Calculated properties

According to DFT-r2SCAN, orthorhombic HfAu₄Ga (Cmmm, No. 65) has a hull distance of 40 meV per atom, a cohesive energy of the solid of 4.19 eV atom⁻¹, a N(EF) of 0.22 per eV per atom, a γ_bare of 3.12 mJ/(mol K²), a density of 16.25 g/cc and a SOC-corrected formation energy of -0.392 eV atom⁻¹.
At the r2SCAN+rVV10 level, cubic Zr₃GeTe₃ (I4₁32, No. 214) shows a hull distance of 0.0 meV per atom, a cohesive energy of the solid of 5.27 eV atom⁻¹, a N(EF) of 0.39 per eV per atom, a γ_bare of 6.44 mJ/(mol K²), a density of 6.74 g/cc and a SOC-corrected formation energy of -1.048 eV atom⁻¹.